DFT results

Formula & Symmetry & Functional & CBM effective mass [m_e] \\
\hline
orthorhombic Mn$_{3}$O$_{2}$F$_{4}$ & Pmn2$_{1}$ & r²SCAN+U & 1.40 \\